Calculated properties

TiBaP₂ (space group P4/nmm, no. 129) | PET-MAD, harmonic, at constant volume, on a structure that the potential relaxed and DFT didn't | lattice specific heat C_v at 298 K (harmonic phonons, ML potential): 90.4 J/(mol K)
Ga₂Ti₆C (space group Fm3̄m, no. 225) | PBEsol+DMFT (remark: doubtful: the k-mesh, or the interpolation on it, may be too coarse) | Sommerfeld constant: 68.418 mJ/(mol K²)
In₅Ni₂La (space group Immm, no. 71) | r²SCAN | E_above_hull: 41 meV atom⁻¹ | E_coh: 3.54 eV/atom | DOS(E_F): 0.35 per eV per atom | Sommerfeld constant without mass enhancement: 6.72 mJ/(mol K²) | mass per unit volume: 8.02 g/cm^3
Mo₂Y₂O₇ (space group I4₁/a, no. 88) | r2SCAN+U | constant-volume heat capacity at 50 K: 31 J/(mol K) | constant-volume heat capacity at 100 K: 88 J/(mol K) | constant-volume heat capacity at 200 K: 172 J/(mol K) | constant-volume heat capacity at 298 K: 214 J/(mol K) | constant-volume heat capacity at 600 K: 256 J/(mol K) | constant-volume heat capacity at 1000 K: 267 J/(mol K)
Ga₂PtIrSr (space group P4/nmm, no. 129) | r²SCAN | E_above_hull: 47 meV atom⁻¹ | E_coh: 4.82 eV/atom | DOS(E_F): 0.50 per eV per atom | Sommerfeld constant without mass enhancement: 5.85 mJ/(mol K²) | mass per unit volume: 10.56 g/cm^3 | heat of formation with spin-orbit effects included: -0.740 eV/atom
Ni₄Pd (space group C2/m, no. 12), (100) surface, film thickness 3.6 Å | PBEsol+DMFT | Sommerfeld constant: 218.75 mJ/(mol K²)
DyBCO (Cu₃DyBa₂O₇) | r²SCAN | E_above_hull: 9 meV atom⁻¹ | DOS(E_F): 0.19 per eV per atom | Sommerfeld constant without mass enhancement: 6.0 mJ/(mol K²) | mass per unit volume: 7.16 g/cm^3 | net magnetisation without the 4f contribution: 0.00 μB per formula unit
Co₂MnHf₈ (space group C2/m, no. 12) | r²SCAN | E_above_hull: 115 meV atom⁻¹ | E_coh: 5.84 eV/atom | DOS(E_F): 0.72 per eV per atom | Sommerfeld constant without mass enhancement: 18.8 mJ/(mol K²) | mass per unit volume: 12.9 g/cm^3 | heat of formation with spin-orbit effects included: -0.067 eV/atom
RhThSiH (space group P4/nmm, no. 129) | r²SCAN | E_above_hull: 0.0 meV atom⁻¹ | E_coh: 5.56 eV/atom | DOS(E_F): 0.37 per eV per atom | Sommerfeld constant without mass enhancement: 3.52 mJ/(mol K²) | mass per unit volume: 9.59 g/cm^3 | heat of formation with spin-orbit effects included: -0.968 eV/atom
InCu₂Pt₆ (space group P4₂/mnm, no. 136) | r²SCAN | E_above_hull: 37 meV atom⁻¹ | E_coh: 5.17 eV/atom | DOS(E_F): 0.50 per eV per atom | Sommerfeld constant without mass enhancement: 10.53 mJ/(mol K²) | mass per unit volume: 17.42 g/cm^3 | heat of formation with spin-orbit effects included: -0.227 eV/atom
AlHg₂AgTe₄ (space group I4̄2m, no. 121) | r2SCAN+rVV10 | constant-volume heat capacity at 50 K: 106.4 J/(mol K) | constant-volume heat capacity at 100 K: 156.0 J/(mol K) | constant-volume heat capacity at 200 K: 184.8 J/(mol K) | constant-volume heat capacity at 298 K: 192.0 J/(mol K) | constant-volume heat capacity at 600 K: 197.6 J/(mol K) | constant-volume heat capacity at 1000 K: 199.2 J/(mol K)
CoRu₉ (space group P6̄m2, no. 187) | PBEsol+DMFT | Sommerfeld constant: 32.49 mJ/(mol K²)
Ni₄TiMg (space group F4̄3m, no. 216) | r²SCAN | E_above_hull: 71 meV atom⁻¹ | E_coh: 4.46 eV/atom | DOS(E_F): 0.57 per eV per atom | Sommerfeld constant without mass enhancement: 8.10 mJ/(mol K²) | mass per unit volume: 6.87 g/cm^3
HfNi2B2 (space group I4/mmm) | PBEsol+DMFT at 600 K with a fixed double counting | spectral weight on magnetic ions normalised to the total at the poorer edge of the DMFT energy gap, assigned 0 if there is no gap or a broad band sets it: 0.00 % | electronic heat capacity coefficient by DMFT: 6.30 mJ/(mol K²)
Ba₅Sb₂P (space group C2/c, no. 15) | r2SCAN+rVV10 | E_above_hull: 59 meV atom⁻¹ | E_coh: 3.73 eV/atom | DOS(E_F): 0.04 per eV per atom | Sommerfeld constant without mass enhancement: 0.72 mJ/(mol K²) | mass per unit volume: 4.70 g/cm^3 | heat of formation with spin-orbit effects included: -1.200 eV/atom
Bi2GeSe4 (space group R-3m) | r2SCAN+rVV10 | constant-volume heat capacity at 50 K: 93.1 J/(mol K) | constant-volume heat capacity at 100 K: 144.2 J/(mol K) | constant-volume heat capacity at 200 K: 165.9 J/(mol K) | constant-volume heat capacity at 298 K: 170.8 J/(mol K) | constant-volume heat capacity at 600 K: 173.6 J/(mol K) | constant-volume heat capacity at 1000 K: 174.3 J/(mol K)
Rb₂B₁₂H₁₂ (space group Fm3̄, no. 202) | r²SCAN | constant-volume heat capacity at 50 K: 65 J/(mol K) | constant-volume heat capacity at 100 K: 91 J/(mol K) | constant-volume heat capacity at 200 K: 151 J/(mol K) | constant-volume heat capacity at 298 K: 247 J/(mol K) | constant-volume heat capacity at 600 K: 434 J/(mol K) | constant-volume heat capacity at 1000 K: 536 J/(mol K)
La2NiAgZn (space group P21/m), (010) surface, 4.5 Å film | PBEsol+DMFT | Sommerfeld constant: 9.025 mJ/(mol K²)
Hg₃CdTe₄ (space group I4̄2m, no. 121) | r²SCAN | wavenumber of the lowest-lying optical phonon at the Brillouin zone centre (negative if imaginary): 18.37 cm-1 | direction-averaged CLTE at 300 K: 5.891 ×10⁻⁶ K⁻¹ | mean Gruneisen parameter ⟨γ⟩ (300 K): 0.617 | isobaric heat capacity at 300 K: 196.56 J/(mol K) | standard entropy at 298.15 K: 422.80 J/(mol K)
Sn₃ZnNi₄Y₂ (space group P4̄m2, no. 115) | r²SCAN | E_above_hull: 47 meV atom⁻¹ | E_coh: 4.29 eV/atom | DOS(E_F): 0.63 per eV per atom | Sommerfeld constant without mass enhancement: 14.9 mJ/(mol K²) | mass per unit volume: 7.57 g/cm^3 | heat of formation with spin-orbit effects included: -0.475 eV/atom
MoWTa (space group P3m1, no. 156) | r²SCAN | E_above_hull: 61 meV atom⁻¹ | E_coh: 7.29 eV/atom | DOS(E_F): 0.43 per eV per atom | Sommerfeld constant without mass enhancement: 3.03 mJ/(mol K²) | mass per unit volume: 15.56 g/cm^3 | heat of formation with spin-orbit effects included: -0.101 eV/atom
wurtzite MnSe | r²SCAN | constant-volume heat capacity at 50 K: 18.0 J/(mol K) | constant-volume heat capacity at 100 K: 33.6 J/(mol K) | constant-volume heat capacity at 200 K: 44.6 J/(mol K) | constant-volume heat capacity at 298 K: 47.4 J/(mol K) | constant-volume heat capacity at 600 K: 49.2 J/(mol K) | constant-volume heat capacity at 1000 K: 49.6 J/(mol K) [lab value: MnSe (Fm-3m): heat capacity = 51.3 J/(mol K) (298 K)]
rutile-type CrO₂ | r2SCAN+U | E_above_hull: 0.0 meV atom⁻¹ | DOS(E_F): 0.14 per eV per atom | Sommerfeld constant without mass enhancement: 0.96 mJ/(mol K²) | mass per unit volume: 4.90 g/cm^3 [lab value: Sommerfeld coefficient = 2.499 mJ/(mol K²) (fit including T^3/2 magnon term, specific heat), density = 4.89 g/cm³ (tetragonal, 298 K)]
GaAlSe3 (space group R32) | PBEsol | wavenumber of the lowest-lying optical phonon at the Brillouin zone centre (negative if imaginary): 69.72 cm-1 | direction-averaged CLTE at 300 K: 11.50 ×10⁻⁶ K⁻¹ | mean Gruneisen parameter ⟨γ⟩ (300 K): 1.421 | isobaric heat capacity at 300 K: 118.95 J/(mol K) | standard entropy at 298.15 K: 169.30 J/(mol K)